First-principles data

We ran HISS on ordered Sc$_{2}$CS$_{0.5}$Te$_{0.25}$Se$_{0.25}$ (space group No. 44) and found that its average DOS within approximately ±0.4 eV of the Fermi level is 0.082 states/eV per atom.
We ran HSE06 on Li$_{4}$Zr$_{3}$S$_{8}$ (space group No. 166) and found that its calculated energy band gap is 1.92 eV.
When PbCo(SeO$_{3}$)$_{2}$ (space group No. 33) is calculated with r2SCAN+U, the shear modulus μ is 30.7 GPa, the Young's modulus is 78.5 GPa, the Poisson ratio is 0.28, the density is 6.16 g/cm3, the bulk modulus of elasticity is 56.9 GPa and the universal anisotropy is 0.84. Experimentally, PbCo(SeO3)2 (α, orthorhombic) has a density of 6.205 g/cm³ (single crystal, calculated from X-ray cell).
When Y$_{6}$SiTe$_{5}$ (space group No. 12) is calculated with r2SCAN+rVV10, the unscreened intraband plasma energy is 3.31 eV, the smallest principal Drude plasma energy ħω_p is 3.13 eV, the lowest volume plasmon energy E$_{p}$ is 15.82 eV, the fraction of incident sunlight absorbed by an opaque specimen is 60 %, the T$_{lum}$ (film thickness 10 nm) is 58 % and the energy width ΔE of the hyperbolic window is 0.00 eV.
When a missing Sr atom (V$_{Sr}$) in Sr$_{9}$Cu$_{2}$Zn$_{4}$O$_{14}$ (space group No. 12) (Wyckoff 4i, at 0.19 0 0.07 in direct coordinates) is calculated with HSE06 (remark: further charges may be stable), the trap level E$_{t}$ − E$_{v}$ (-/2-) is 1.06 eV and the trap depth E$_{c}$ − E$_{t}$ (-/2-) is 2.57 eV.
When NaGaSn$_{2}$N$_{4}$ (space group No. 121) is calculated with r2SCAN, the density is 5.69 g/cm3, the energy relative to competing phases is 116 meV per atom and the cohesive energy is 3.81 eV/atom.
When SrI$_{2}$ (space group No. 62) is calculated with diffusion Monte Carlo on cohesion (with LDA's fixed nodes, against r2SCAN), the ΔE$_{coh}$ (DMC − DFT) is 0.09 eV/atom.
We ran HSE06 on N on Se's site next to a vacancy of W in 2H-WSe2 (space group P63/mmc) (remark: N_Se–v_W(0) is lower with its parts further apart; shallow levels aren't counted) and found that its highest charge state in which the defect is stable is 0 e.
We ran r2SCAN+rVV10 on CsTl$_{2}$AgCl$_{4}$ (space group No. 63) (remark: has imaginary modes) and found that its maximum imaginary frequency in the phonon spectrum (given as negative) is -39 cm⁻¹, its frequency of the highest phonon mode is 224 cm⁻¹ and its highest long-wavelength LO phonon frequency ω$_{LO}$ is 224 cm⁻¹.
We ran PBEsol on ordered Ge$_{0.5}$Sn$_{0.5}$Hf$_{2}$C$_{2}$ (space group No. 82) and found that its ΔE$_{f}$ is 0.10 eV/atom.
When a missing Si atom (V$_{Si}$) in akimotoite (MgSiO$_{3}$) (space group No. 148) (optimal growth conditions for forming the defect) is calculated with r2SCAN with HSE06 band edges (remark: further charges may be stable), the formation energy with the Fermi level at midgap is 3.36 eV.
When Na diffusing interstitially in θ-Al$_{2}$O$_{3}$ (q=+1) is calculated with RPA+ on HSE06's orbitals (remark: this method missed its lab check), the E$_{m}$ along [0 1 0] is 0.40 eV.
When Ca$_{2}$ZnIn (space group No. 123) is calculated with r2SCAN, the partial DOS of Ca 3d states at E$_{F}$ per eV and Ca atom is 0.33, the partial DOS of Zn 3d states at E$_{F}$ per eV and Zn atom is 0.005, the partial DOS of In 5s states at E$_{F}$ per eV and In atom is 0.024 and the partial DOS of In 5p states at E$_{F}$ per eV and In atom is 0.57.
We ran r2SCAN with HSE06 band edges on Sb incorporated on the Sn sublattice (Sb$_{Sn}$) in Cu$_{2}$MgSnS$_{4}$ (space group No. 121) (optimal growth conditions for forming the defect) and found that its energy of formation for net charge +1 with the electron chemical potential at the VBM is 0.32 eV, its energy of formation for net charge 0 with the electron chemical potential at the VBM is 1.10 eV and its energy of formation for net charge -1 with the electron chemical potential at the VBM is 2.42 eV.
When HfZr$_{2}$InC (space group No. 123) is calculated with r2SCAN, the interband ε$_{2}$ averaged over 800–2500 nm is 17.
When Na$_{2}$MnBr$_{6}$ (space group No. 14) is calculated with r2SCAN+U+rVV10, the ΔE$_{f}$ is -1.15 eV/atom.
We ran PBEsol on Mg$_{2}$RuH$_{6}$ (space group No. 225) (external pressure of 12 GPa) (remark: doubtful) and found that its direction-averaged hole mass m$_{h}$ (harmonic mean) is 0.854 m₀.
We ran PBEsol on W$_{2}$VMoC$_{4}$ (space group No. 160) and found that its minimum optical phonon frequency ω$_{min}$ at the Γ point (imaginary modes negative) is 55.48 cm⁻¹.
We ran PBEsol+DMFT on antiperovskite Ti$_{3}$InN and found that its maximum long-time d-shell magnetic moment in the paramagnetic phase is 0.263 μB, its maximum short-time (τ = 0) d-shell moment is 1.623 μB and its quasiparticle mass enhancement is 1.336.
We ran PBEsol on CsI$_{2}$ (space group No. 12) (-1% equibiaxial strain in (100)) and found that its minimum optical phonon frequency ω$_{min}$ at the Γ point (imaginary modes negative) is 13.04 cm⁻¹, its average ε$_{∞}$ is 4.702 and its directionally averaged long-wavelength refractive index is 2.168.
We ran r2SCAN on ZrCoIrGa (space group No. 216) and found that its unscreened intraband plasma energy is 3.23 eV, its lowest volume plasmon energy E$_{p}$ is 15.83 eV, its fraction of incident sunlight absorbed by an opaque specimen is 54 %, its T$_{lum}$ (film thickness 10 nm) is 27 % and its interband ε$_{2}$ averaged over 800–2500 nm is 20.
We ran r2SCAN on Hg$_{7}$S$_{3}$Te$_{4}$ (space group No. 44) and found that its minimum optical phonon frequency ω$_{min}$ at the Γ point (imaginary modes negative) is 12.08 cm⁻¹.
When Ba$_{3}$In$_{2}$O$_{5}$Te (space group No. 123) is calculated with r2SCAN, the n-type DOS effective mass is 0.21 m₀, the electron effective density of states (Nc) at 300 K is 2.4e+18 cm^-3, the energy difference between the first and second conduction bands is 1.71 eV, the hole mass is 0.82 m₀, the density of states effective mass of holes is 5.2 m₀ and the effective density of states for holes at T = 300 K is 3e+20 cm^-3.
When ScInN2 (space group R3m) is calculated with PET-MAD-S 1.6+D3(BJ) (machine-learned potential), the minimum optical phonon frequency ω$_{min}$ at the Γ point (imaginary modes negative) is 105.8 cm⁻¹, the average lattice thermal conductivity at 300 K is 64.00 W/(m K), the lattice contribution to the thermal conductivity normal to the c axis at 300 K is 74.33 W/(m K), the κ$_{ph}$ ∥ c at 300 K is 43.35 W/(m K) and the average lattice thermal conductivity of the isotopically pure crystal at 300 K is 64.32 W/(m K).
We ran r2SCAN+rVV10 with HSE06 band edges on I4/mcm CuAl2(211) on Ibam Ba2ZnSb2(011) (remark: this method failed a lab check: a barrier's change between two metals on one substrate) and found that its n-type SBH is 0.61 eV and its p-type SBH is 0.00 eV.
When ordered CdS$_{0.25}$Te$_{0.75}$ (space group No. 160) is calculated with PBEsol, the calculated energy band gap is 0.20 eV.
When CaC2N2Se2 (space group C2/c) is calculated with HSE06, the minimum optical phonon frequency ω$_{min}$ at the Γ point (imaginary modes negative) is 48.04 cm⁻¹.
We ran r2SCAN on CoPtIn (space group No. 63) and found that its cell volume per atom is 16.7 Å³/atom.
We ran r2SCAN on ScTiAg$_{4}$Al$_{2}$ (space group No. 123) and found that its density is 7.061 g/cm3, its average nearest-neighbor distance is 2.791 Å, its a-axis length is 4.571 Å, its unit cell dimension c is 6.509 Å and its average of the 14 shortest interatomic distances from the Ag site is 2.992 Å.
We ran r2SCAN+rVV10 on La4GeAs2S (space group P2/m) and found that its shear modulus μ is 41.7 GPa, its Young's modulus is 104 GPa, its Poisson ratio is 0.25, its density is 5.85 g/cm3, its bulk modulus of elasticity is 69.9 GPa and its universal anisotropy is 0.93.
When Cu$_{3}$TaS$_{3}$Te (space group No. 160) is calculated with AM05, the cell volume per atom is 21.5 Å³/atom.
When SrPt$_{2}$ZnGa$_{2}$ (space group No. 164) is calculated with r2SCAN (remark: metallic, and in good metals electrons carry most of the heat), the B/G is 3.21, the longitudinal wave velocity is 3.64 km/s, the shear-wave speed c$_{s}$ is 1.71 km/s, the average speed of sound is 1.93 km/s, the Debye temperature T$_{D}$ is 213 K and the κ$_{L}$,min is 0.54 W/(m K).